Calculated properties

formula  space group  theory  remark  result
TiCoPdZn  P4mm, No. 99  r2SCAN meta-GGA  -  net magnetization 0.21 T; spin polarisation at the Fermi level 44 %
gamma-trititanium pentoxide  C2/c, No. 15  r2SCAN+U  has imaginary modes; may be too low, without LO-TO splitting  maximum phonon wavenumber 743 cm⁻¹
Ba4ZnAl  P4/mmm, No. 123  TM  -  density of states within about 0.4 eV of the Fermi energy 0.991 states/eV per atom
NiTi2S4  C2/m, No. 12  MGGAC  -  calculated band gap Eg 0.0 eV